Computed values

Ba2Ag2Zn [C2/m] by r²SCAN => intraband plasma frequency 2.60 eV, r.m.s. Fermi speed 3.67 ×10⁵ m/s, bulk resistivity × electron mean free path 28.8 ×10⁻¹⁶ Ω m², minimum plasma frequency 2.03 eV, largest principal plasma frequency 2.90 eV, product of resistivity and electron mean free path along the most favourable axis 24.7 ×10⁻¹⁶ Ω m²
Hf2GaTe [Cmcm] by r2SCAN+rVV10 => intraband plasma frequency 3.32 eV, r.m.s. Fermi speed 5.55 ×10⁵ m/s, bulk resistivity × electron mean free path 25.4 ×10⁻¹⁶ Ω m², minimum plasma frequency 2.56 eV, largest principal plasma frequency 4.00 eV, product of resistivity and electron mean free path along the most favourable axis 17.3 ×10⁻¹⁶ Ω m²
YNi3Cu2 [P6/mmm] by r²SCAN => intraband plasma frequency 3.88 eV, r.m.s. Fermi speed 3.43 ×10⁵ m/s, bulk resistivity × electron mean free path 12.0 ×10⁻¹⁶ Ω m², minimum plasma frequency 3.53 eV, largest principal plasma frequency 4.51 eV, product of resistivity and electron mean free path along the most favourable axis 10.5 ×10⁻¹⁶ Ω m²
RuIr6Cu [P4/mmm] by r²SCAN => intraband plasma frequency 5.66 eV, r.m.s. Fermi speed 3.88 ×10⁵ m/s, bulk resistivity × electron mean free path 6.92 ×10⁻¹⁶ Ω m², minimum plasma frequency 4.71 eV, largest principal plasma frequency 6.07 eV, product of resistivity and electron mean free path along the most favourable axis 6.06 ×10⁻¹⁶ Ω m²
ScHf2Te4 [C2/m] by r2SCAN+rVV10 => intraband plasma frequency 2.40 eV, r.m.s. Fermi speed 3.67 ×10⁵ m/s, bulk resistivity × electron mean free path 33.3 ×10⁻¹⁶ Ω m², minimum plasma frequency 1.43 eV, largest principal plasma frequency 2.97 eV, product of resistivity and electron mean free path along the most favourable axis 21.3 ×10⁻¹⁶ Ω m²
Sc4Co2NiGa [R-3m] by r²SCAN => intraband plasma frequency 3.60 eV, r.m.s. Fermi speed 4.58 ×10⁵ m/s, bulk resistivity × electron mean free path 19.3 ×10⁻¹⁶ Ω m², minimum plasma frequency 3.39 eV, largest principal plasma frequency 3.70 eV, product of resistivity and electron mean free path along the most favourable axis 17.6 ×10⁻¹⁶ Ω m²
Th7Ni3 [P63mc] by r²SCAN => intraband plasma frequency 2.19 eV, r.m.s. Fermi speed 2.08 ×10⁵ m/s, bulk resistivity × electron mean free path 23.2 ×10⁻¹⁶ Ω m², minimum plasma frequency 2.09 eV, largest principal plasma frequency 2.23 eV, product of resistivity and electron mean free path along the most favourable axis 22.1 ×10⁻¹⁶ Ω m²
Ag2AlGeSe4 [I-4] by r2SCAN+rVV10 => intraband plasma frequency 1.34 eV, r.m.s. Fermi speed 2.24 ×10⁵ m/s, bulk resistivity × electron mean free path 68.6 ×10⁻¹⁶ Ω m², minimum plasma frequency 1.02 eV, largest principal plasma frequency 1.47 eV, product of resistivity and electron mean free path along the most favourable axis 58.0 ×10⁻¹⁶ Ω m²
NbPdAuZn [P4mm] by r²SCAN => intraband plasma frequency 5.48 eV, r.m.s. Fermi speed 6.11 ×10⁵ m/s, bulk resistivity × electron mean free path 10.6 ×10⁻¹⁶ Ω m², minimum plasma frequency 3.85 eV, largest principal plasma frequency 6.13 eV, product of resistivity and electron mean free path along the most favourable axis 8.78 ×10⁻¹⁶ Ω m²
Zr4V3Mn5 [Amm2] by r²SCAN => intraband plasma frequency 2.00 eV, r.m.s. Fermi speed 1.91 ×10⁵ m/s, bulk resistivity × electron mean free path 26.2 ×10⁻¹⁶ Ω m², minimum plasma frequency 1.76 eV, largest principal plasma frequency 2.34 eV, product of resistivity and electron mean free path along the most favourable axis 20.4 ×10⁻¹⁶ Ω m²
TaIr3In2 [P4/mmm] by r²SCAN => intraband plasma frequency 5.78 eV, r.m.s. Fermi speed 6.21 ×10⁵ m/s, bulk resistivity × electron mean free path 10.2 ×10⁻¹⁶ Ω m², minimum plasma frequency 5.54 eV, largest principal plasma frequency 6.24 eV, product of resistivity and electron mean free path along the most favourable axis 10.1 ×10⁻¹⁶ Ω m²
TbReB4 [Pbam] by r²SCAN => intraband plasma frequency 2.44 eV, r.m.s. Fermi speed 3.05 ×10⁵ m/s, bulk resistivity × electron mean free path 27.5 ×10⁻¹⁶ Ω m², minimum plasma frequency 1.85 eV, largest principal plasma frequency 2.87 eV, product of resistivity and electron mean free path along the most favourable axis 20.6 ×10⁻¹⁶ Ω m²